We ran r2SCAN on As1 Se3 Y4 (Cmmm, #65) and found that its L* is 51, its a* value is 43, its b* value is 11 and its C* value in CIELAB color space is 45.

When C1 Sc3 Se2 (Immm, #71) is calculated with r2SCAN, the L* is 64, the a* value is -1, the b* value is -1 and the C* value in CIELAB color space is 2.

We ran r2SCAN on Al7 Cu1 La2 (P-4m2, #115) and found that its L* is 83, its a* value is 1, its b* value is 2 and its C* value in CIELAB color space is 2.

When In1 Sc1 Zn1 (P6_3mc, #186) is calculated with r2SCAN, the L* is 75, the a* value is 2, the b* value is 5 and the C* value in CIELAB color space is 6.

We ran r2SCAN on Ir2 Mg5 Sr1 (Immm, #71) and found that its L* is 81, its a* value is -1, its b* value is 8 and its C* value in CIELAB color space is 9.

We ran r2SCAN on Ir1 Mg1 Rh1 Sn1 (F-43m, #216) and found that its L* is 75, its a* value is 0.00, its b* value is 3 and its C* value in CIELAB color space is 3.

We ran r2SCAN on MgAu2In (P2/m) and found that its L* is 93, its a* value is 0.00, its b* value is 0.00 and its C* value in CIELAB color space is 0.00.

When Cu1 Ga1 Y1 (Pnma, #62) is calculated with r2SCAN, the L* is 75, the a* value is 2, the b* value is 10 and the C* value in CIELAB color space is 10.

We ran r2SCAN on Pd3 Rh1 Ti8 (P4/mmm, #123) and found that its L* is 83, its a* value is -1, its b* value is 5 and its C* value in CIELAB color space is 5.

We ran r2SCAN on Au1 Cu1 Mg3 Y3 Zn1 (P-6, #174) and found that its L* is 85, its a* value is -3, its b* value is 9 and its C* value in CIELAB color space is 9.

We ran r2SCAN on SrGaGe2 (P-3m1) and found that its L* is 74, its a* value is 3, its b* value is -3 and its C* value in CIELAB color space is 4.

When URu2Zn (P4/mmm) is calculated with r2SCAN, the L* is 81, the a* value is 0.00, the b* value is 6 and the C* value in CIELAB color space is 6.